r2SCAN gives rhombohedral Cs4OsO6 (R-3c) a unit-cell volume (hexagonal axes, 66 atoms) of 1482 Å³.
r2SCAN predicts that trigonal ordered Sr2Au2As0.5P0.5Bi (P3m1) has a cell volume V (12 atoms) of 326.1 Å³ and a volume per atom of 27.18 Å³.
PET-OMAD-S (machine-learned potential) gives tetragonal In2Al2AsP3 (P-4m2) a unit cell volume of 187.4 Å³ and a number of formula units Z of 1.
PBEsol predicts that fcc Pd has a cell volume of 58.46 Å³, a number of atoms in the cell of 4 and a volume per atom of 14.62 Å³.
PBEsol gives trigonal Hf6PtSn (P3) a unit cell volume (24 atoms) of 477.3 Å³.
GFN1-xTB (tight binding) predicts that orthorhombic GeTi3O8 (Cmmm) has a unit cell volume of 223.0 Å³ and a number of atoms in the cell of 24.
PBEsol predicts that In3P2As (C222) has a volume of the unit cell (Z = 4) of 630.8 Å³ and a volume per atom of 26.28 Å³.
PBEsol gives orthorhombic ScBiO4 (Cmmm) a unit cell volume (12 atoms) of 154.3 Å³.